DFT results

Q: What does PET-OMat-S (machine-learned potential) give for HgZn₄S₅ (R3m)?
A: The conventional cell volume (hexagonal axes) is 642.9 Å³ and the number of formula units Z is 3.

Q: What does DFT (r2SCAN) give for IrSiS (P21/c)?
A: The conventional cell volume (Z = 4) is 191.3 Å³ and the volume per atom is 15.94 Å³.